Computed values

At the r²SCAN with HSE06 band edges level, La vacancy in La3AgSiS7 (space group P63) (remark: further charges may be stable) shows a transition level above valence band (+3/+1) of 0.28 eV, a transition level below conduction band (+3/+1) of 2.52 eV, a transition level above valence band (+1/-2) of 0.93 eV, a transition level below conduction band (+1/-2) of 1.87 eV, a transition level above valence band (-2/-3) of 1.29 eV and a transition level below conduction band (-2/-3) of 1.51 eV. According to r2SCAN meta-GGA, Ti6MnFe (space group I4/mmm) has a mean Bader charge (Ti) of 0.53 e, a mean Bader charge (Mn) of -1.45 e and a mean Bader charge (Fe) of -1.74 e. According to r2SCAN meta-GGA, Zr3Co3Zn (space group Cmcm) has a reflectance (450 nm) of 56 %, a reflectance (550 nm) of 59 %, a reflectance (633 nm) of 59 % and a reflectance (650 nm) of 59 %. At the r2SCAN meta-GGA level, PdAgAu4 (space group P-1) shows a states at the Fermi level of 0.28 per eV per atom. At the DFT-LDA level, Zr2Ir2GaAl (space group P-6m2) shows a density of states within about 0.2 eV of the Fermi level of 0.746 states/eV per atom. At the r²SCAN+rVV10 level, La2YSe3 (space group Fddd) shows a formation energy of -2.2 eV per atom. At the r²SCAN with spin–orbit coupling level, negative charge carriers (e⁻) in MgSnTe2 (space group R-3m) (remark: The undoped crystal's own electrons and holes change the coefficient by 10 μV/K or more up to 10²⁰ per cm³ at 300 K, up to 10²⁰ at 600 K and up to 10²⁰ at 900 K, and the second set's often at heavier doping and lower temperature too. Those values hang on the overlap, and on giving electrons and holes the same relaxation time. r2SCAN can close a real gap. HSE06 gives these bands no gap) shows a Seebeck coefficient at 900 K (doping 1e+18 per cm³) of -105 μV/K, a Seebeck coefficient at 900 K (doping 1e+19 per cm³) of -114 μV/K, a Seebeck coefficient at 900 K (doping 1e+20 per cm³) of -158 μV/K and a Seebeck coefficient at 900 K (doping 1e+21 per cm³) of -92 μV/K. At the r2SCAN meta-GGA level, Pd6Cu5Si (space group Cmmm) shows a mean interband ε2 from 800 to 2500 nm of 38. According to r2SCAN meta-GGA, Y4AuHg (space group P4/mmm) has a lowest optical phonon at the zone centre (negative if imaginary) of 44.89 cm⁻¹. At the r²SCAN+rVV10 level, Cs3HTe2 (space group P21/c) shows a shear modulus of 5 GPa and a Young's modulus of 12 GPa. At the HSE06 hybrid DFT level, Zr2Fe3W (space group R-3m) shows a density of states within about 0.4 eV of the Fermi level of 0.414 states/eV per atom, a spin polarisation near the Fermi level of 38.80 % and a largest spin moment on one atom of 3.027 μB. At the r2SCAN meta-GGA level, Ta14NbIr (space group Cmmm) shows an interband ε2 (0.5 eV) of 118, an interband ε2 (0.75 eV) of 41, an interband ε2 (1 eV) of 22, an interband ε2 (1.25 eV) of 19, an interband ε2 (1.5 eV) of 19 and an interband ε2 (2 eV) of 16. At the Stillinger-Weber (force field) level, CdHgZn3Te5 (space group R3m) (remark: without LO-TO splitting) shows a highest zone-center phonon frequency of 271 cm⁻¹. At the r²SCAN+rVV10 level, C7H8N2O8 (space group P-1) shows a mean Bader basin volume (C) of 6.4 Å³, a mean Bader basin volume (H) of 2.0 Å³, a mean Bader basin volume (O) of 16.6 Å³ and a mean Bader basin volume (N) of 13.9 Å³. According to r2SCAN meta-GGA, YPt5Ge2 (space group Immm) has a bulk modulus of 176 GPa. At the r²SCAN+rVV10 level, La5S7 (space group C2/m) shows a daylight through a 10 nm film of 86 %, a width of hyperbolic range of 0.32 eV and a mean interband ε2 from 800 to 2500 nm of 3.0.